DFT results

| Formula | Space group | Case | Functional | Remark | Result |
|---|---|---|---|---|---|
| orthorhombic Cs2LiAlSb2 | #72 | - | HSE | - | computed direct gap Eg^dir 1.68 eV; bandgap calculated with spin–orbit coupling (SOC) 1.40 eV; computed minimum direct band gap with spin-orbit coupling 1.48 eV |
| tetragonal Ti3TaFe2 | #123 | - | r²SCAN | - | V/N 14.5 Å^3/atom |
| tetragonal SrTe3O8 | #84 | point defect F_O, 8k site at (0.19, 0.59, 0.19), growth conditions most favorable to the defect | r2SCAN with HSE06 band edges | - | E_f(q = +1, EF = E_VBM) -1.31 eV; E_f(q = 0, EF = E_VBM) 1.52 eV; E_f(q = -1, EF = E_VBM) 3.53 eV |
| monoclinic Fe7Si4O16 | #14 | - | r2SCAN+U shifted to the HSE06 gap | - | computed excess of the optical onset over the energy gap 0.29 eV; absorption threshold for vertical transitions at α = 10 μm⁻¹ 3.96 eV; optical absorption coefficient for vertical transitions at a wavelength of 589 nm 0.90 per μm; maximum theoretical PV efficiency for a 0.5-micrometer-thick absorber (direct absorption only) 11.3 % |
| orthorhombic Hf4Zr2TiCrN4 | #44 | - | HSE | - | computed electronic band gap 0.00 eV |
| glassy ITZO (Sn:Zn:In = 55:30:15) | - | - | r2SCAN with HSE06's shift | a learned potential made the glass | refractive index at 633 nm 2.094 |
| Ba2In5As5 | Pnma | - | HSE | - | computed electronic band gap 0.60 eV |
| KH4C2PO6 | P21 | - | r²SCAN | - | computed direct gap Eg^dir 5.81 eV |
| tetragonal Mn4CoAu (110) surface | #131 | - | r²SCAN | - | E_surf 1.60 J/m² |
| triclinic NiP4O11 | #2 | - | r2SCAN+U | - | shear modulus 38.9 GPa; elastic modulus (E) 88.4 GPa; Poisson ratio (ν) 0.14; ρ_calc 3.04 g/cc; bulk modulus B 39.6 GPa; universal anisotropy index A^U 0.29 |
| tetragonal ZrSiO4 | #141 | La_Zr-V_O pair | HSE | shallow levels aren't counted | highest stable q 2 e; most negative thermodynamically stable charge state -2 e |
| tetragonal Mg3Si2 (100) surface | #96 | t_film = 10.4 Å | DFT-LDA | - | DOS within ~0.2 eV of EF 0.276 states/eV per atom |